DFT-PBE predicts that tetragonal Mo$_3$Ta$_3$N$_4$ (space group P4mm, No. 99) has a volume of the unit cell (10 atoms) of 117.4 Å³.
r²SCAN+rVV10 gives CsMgFeTe3 (space group Cmcm) a volume of the unit cell of 810.7 Å³ and a number of formula units Z of 4.
DFT-PBEsol predicts that hexagonal Sn$_3$Zn$_2$O$_8$ (space group P6$_3$mc, No. 186) has a volume of the unit cell (26 atoms) of 316.5 Å³.
SevenNet-0 (machine-learned potential) predicts that SrCO3 (space group R3m) has a volume of the unit cell (hexagonal axes) of 201.6 Å³ and a number of atoms in the cell of 15.
HSE06+D3 gives rhombohedral dysprosium oxide fluoride (space group R$\bar{3}$m, No. 166) a volume of the unit cell (hexagonal axes, Z = 6) of 229.5 Å³.
r²SCAN+rVV10 gives tetragonal gadolinium oxide bromide (space group P4/nmm, No. 129) a volume of the unit cell (Z = 2) of 122.0 Å³ and a volume per atom of 20.34 Å³.
PBE0 gives rhombohedral lanthanum lutetium oxide (space group R3c, No. 161) a volume of the unit cell (hexagonal axes, Z = 6) of 453.0 Å³ and a volume per atom of 15.10 Å³.
DFT-PBEsol gives tetragonal RbFr$_2$H$_3$ (space group I4/mmm, No. 139) a volume of the unit cell of 363.0 Å³, a number of formula units Z of 2 and a volume per atom of 30.25 Å³.
DFT-r2SCAN gives tetragonal Sn$_2$PtMn$_5$ (space group P4/mmm, No. 123) a volume of the unit cell of 133.5 Å³ and a number of atoms in the cell of 8.
r²SCAN+rVV10 predicts that tetragonal NiIr (space group P4/mmm, No. 123) has a volume of the unit cell (Z = 1) of 24.57 Å³.
vdW-DF predicts that trigonal In$_4$NSb$_3$ (space group P3m1, No. 156) has a volume of the unit cell of 267.8 Å³ and a number of formula units Z of 1.
DFT-r2SCAN predicts that Cu2AgIn2Sn (space group P-4m2) has a volume of the unit cell of 120.1 Å³ and a number of formula units Z of 1.
DFT-PBEsol predicts that trigonal Sn$_7$Si$_2$C$_3$ (space group P3m1, No. 156) has a volume of the unit cell (12 atoms) of 246.2 Å³ and a volume per atom of 20.52 Å³.
DFT-r2SCAN gives NaGe2N3 (space group Cmc21) a volume of the unit cell (24 atoms) of 292.3 Å³ and a volume per atom of 12.18 Å³.
r²SCAN+rVV10 predicts that K2Ag2HfTe4 (space group C222) has a volume of the unit cell of 593.5 Å³, a number of formula units Z of 2 and a volume per atom of 32.97 Å³.
PBE+D3(BJ) gives orthorhombic HfF$_2$Cl$_2$ (space group Cmmm, No. 65) a volume of the unit cell of 263.4 Å³ and a number of atoms in the cell of 10.
PET-OMat-S (machine-learned potential) predicts that WMo (space group R-3m) has a volume of the unit cell (hexagonal axes) of 98.68 Å³ and a number of formula units Z of 3.
DFT-PBEsol gives cubic AlAgLi$_2$ (space group F$\bar{4}$3m, No. 216) a volume of the unit cell (16 atoms) of 243.4 Å³ and a volume per atom of 15.21 Å³.
MACE-MPA-0 (machine-learned potential) predicts that monoclinic WGeSiO$_6$ (space group P2, No. 3) has a volume of the unit cell of 157.3 Å³ and a number of atoms in the cell of 9.
r²SCAN+rVV10 gives La3AlO6 (space group Cmc21) a volume of the unit cell (40 atoms) of 616.0 Å³.
PET-OMat-S (machine-learned potential) predicts that LaScCS (space group R3m) has a volume of the unit cell (hexagonal axes, 12 atoms) of 230.5 Å³ and a volume per atom of 19.21 Å³.
DFT-PBEsol gives spinel magnesium indate (space group Fd$\bar{3}$m, No. 227) a volume of the unit cell (Z = 8) of 716.8 Å³.
PET-OMAD-S (machine-learned potential) predicts that trigonal Cd$_2$MgS$_2$Te (space group P3m1, No. 156) has a volume of the unit cell (Z = 1) of 162.2 Å³ and a volume per atom of 27.03 Å³.
DFT-r2SCAN predicts that rhombohedral Li$_3$Ge (space group R3m, No. 160) has a volume of the unit cell (hexagonal axes, Z = 12) of 722.4 Å³.
DFT-r2SCAN gives tetragonal ZnHgGe$_2$As$_4$ (space group I$\bar{4}$, No. 82) a volume of the unit cell of 382.9 Å³, a number of formula units Z of 2 and a volume per atom of 23.93 Å³.
PET-OMat-S (machine-learned potential) predicts that tetragonal SnAg$_2$CaSe$_4$ (space group I$\bar{4}$, No. 82) has a volume of the unit cell (16 atoms) of 486.5 Å³ and a volume per atom of 30.40 Å³.
HSEsol gives rhombohedral chromic fluoride (space group R$\bar{3}$c, No. 167) a volume of the unit cell (hexagonal axes) of 284.6 Å³ and a number of atoms in the cell of 24.
DFT-HSE06 predicts that orthorhombic Cu$_4$AgLi$_5$ (space group Cmmm, No. 65) has a volume of the unit cell (Z = 2) of 286.2 Å³.
DFT-r2SCAN gives ordered inverse spinel dizinc titanate a volume of the unit cell of 301.6 Å³ and a number of atoms in the cell of 28.
PBE+D3 gives rhombohedral In$_3$Al$_2$As$_4$Bi (space group R3m, No. 160) a volume of the unit cell (hexagonal axes, 30 atoms) of 854.3 Å³.
DFT-HSE06 predicts that rhombohedral RuV$_3$Te$_6$ (space group R$\bar{3}$, No. 148) (remark: not the ground state) has a volume of the unit cell (hexagonal axes) of 728.6 Å³ and a number of formula units Z of 3.
DFT-r2SCAN gives rhombohedral RhAgS$_2$ (space group R3m, No. 160) a volume of the unit cell (hexagonal axes) of 217.9 Å³ and a number of formula units Z of 3.